First-principles data

According to DFT (r2SCAN), Au1 Li1 S1 [Fddd, orthorhombic] has a unit cell volume of 917.8 Å³ and a number of atoms in the cell of 48.
At the PET-OMAD-S (machine-learned potential) level, H6 Rh1 Y1 [R-3m, rhombohedral] shows a unit cell volume (hexagonal axes, Z = 3) of 189.0 Å³.
At the HSEsol level, Ge15 Hg1 Po1 Sb32 Zn15 [P-4, tetragonal] shows a unit cell volume of 1822 Å³, a number of formula units Z of 1 and a volume per atom of 28.47 Å³.
At the DFT (PBE) level, Cs4 Pb1 Se3 [Amm2, orthorhombic] shows a unit cell volume (Z = 2) of 749.6 Å³.
At the r²SCAN+rVV10 level, Al5 Co2 Ni1 [I4mm, tetragonal] shows a unit cell volume (16 atoms) of 196.7 Å³.
According to r²SCAN+rVV10, B2 Ba2 S6 Sr1 [C2/m, monoclinic] has a unit cell volume of 546.3 Å³ and a number of formula units Z of 2.
According to SevenNet-0 (machine-learned potential), Co2 Cu4 Pd1 Pt1 [P4mm, tetragonal] has a unit cell volume of 100.6 Å³ and a number of atoms in the cell of 8.
At the DFT (r2SCAN) level, K1 O4 Y1 Zr1 [Pbcm, orthorhombic] shows a unit cell volume (Z = 4) of 424.2 Å³ and a volume per atom of 15.15 Å³.
According to DFT (PBEsol), Ag2 Al1 [Fm-3m, cubic] has a unit cell volume (12 atoms) of 221.8 Å³ and a volume per atom of 18.48 Å³.
According to PET-MAD-S 1.6 (machine-learned potential), K2PdAs2 [Cmcm] has a unit cell volume (20 atoms) of 564.7 Å³.
At the r²SCAN+U level, spessartine (Mn3Al2Si3O12) shows a unit cell volume of 1570 Å³ and a number of atoms in the cell of 160.
At the DFT (PBE) level, Cd2SeTe [R-3m] (remark: doubtful) shows a unit cell volume (hexagonal axes) of 311.5 Å³ and a number of atoms in the cell of 12.